[r²SCAN+rVV10] (100) Ca2Ni2Ge surface [C2/c], 8.9-Å-thick slab (remark: doubtful): density of states within about 0.2 eV of the Fermi energy = 0.582 states/eV per atom
[rev-vdW-DF2] MoN [P63/mmc], (10-10) plane strained biaxially by -2.4%: density of states within about 0.2 eV of the Fermi energy = 0.383 states/eV per atom
[PBEsol] MgPd2Cu, (110) film, about 11 Å thick, with Al for the outermost Cu: density of states within about 0.2 eV of the Fermi energy = 0.370 states/eV per atom
[r²SCAN] ZrNiCuSi2 [I-4m2], uniaxially strained by -1.2% along [100]: density of states within about 0.2 eV of the Fermi energy = 0.265 states/eV per atom, E_strain = 1.268 meV atom⁻¹, uniaxial tensile stress (negative in compression) = -2.409 GPa